First-principles data

CuGeLa in I41md by r2SCAN -> interband part of Im ε(ω) at a photon energy of 0.5 eV 24, interband part of Im ε(ω) at a photon energy of 0.75 eV 30, interband part of Im ε(ω) at a photon energy of 1 eV 38, interband part of Im ε(ω) at a photon energy of 1.25 eV 30, interband part of Im ε(ω) at a photon energy of 1.5 eV 17, interband part of Im ε(ω) at a photon energy of 2 eV 16
BaCa2OSb2Sr in I4mm, -3.6% biaxial strain in the (001) plane by SevenNet-0 (machine-learned potential) -> lowest zone-center optical phonon frequency (negative if imaginary) 48.65 1/cm
Ti2Mn4Al3C3 in C2/c by r2SCAN -> net spin moment 0.00 Bohr magnetons per atom
Ti3NbIr2 in Pmmm by r2SCAN -> elastic shear modulus 79 GPa, elastic modulus 209 GPa
Mg3O6Sc2 in R3m by HSE06 -> bulk modulus K 145 GPa
AlHfRh4Zn2 in P4/mmm by r2SCAN -> Hf-site Vzz 0.95 ×10²¹ V/m², asymmetry parameter η of the Hf EFG tensor 0.00, absolute value of the nuclear quadrupole coupling constant of hafnium 77.3 MHz, highest zero-field quadrupole resonance frequency of the Hf nuclei 16.6 MHz, Rh-site Vzz -2.31 ×10²¹ V/m², asymmetry parameter η of the Rh EFG tensor 0.21
ZrTi3 in Cmcm by r2SCAN -> optical absorption per unit volume of a small spherical particle in water between 400 and 700 nm 12 μm²/μm³, optical absorption per unit volume of a small spherical particle in water between 700 and 1350 nm 3.6 μm²/μm³
AgInAl4Te8 in C2 by r²SCAN+rVV10 and r²SCAN (remark: signs depend on the cell's orientation) -> piezoelectric stress coefficient e34 -0.09 C/m², piezoelectric stress coefficient e36 -0.02 C/m²
PbSnS2 in R-3m, neutral Pb-on-S antisite (next to 6 Pb), 32-atom cell by HSE06 (remark: doubtful) -> total magnetization of the cell 0.250 μB, highest spin moment of any atom 0.038 μB
Co2GaLa2 in Immm by r2SCAN -> stiffness coefficient c11 109 GPa, stiffness coefficient c12 36.7 GPa, stiffness coefficient c13 53.4 GPa, stiffness coefficient c22 83.7 GPa, stiffness coefficient c23 33.1 GPa, stiffness coefficient c33 80.7 GPa
Ga2P2Sr in R-3m, n-type conduction by HSE06 + spin-orbit coupling -> Seebeck coefficient (1e+18 cm⁻³ doping, 900 K) -106 μV/K, Seebeck coefficient (1e+19 cm⁻³ doping, 900 K) -430 μV/K, Seebeck coefficient (1e+20 cm⁻³ doping, 900 K) -274 μV/K, Seebeck coefficient (1e+21 cm⁻³ doping, 900 K) -108 μV/K
C14H10Br2CuN4 in P21/c by r²SCAN+rVV10 -> energy offset ΔE to the next same-spin valence band 0.00 eV